crystal	symmetry	theory	unit cell volume (Z = 2) [Å³]
MgPb2Br5Cl	Cm, monoclinic	DFT-r2SCAN	567.2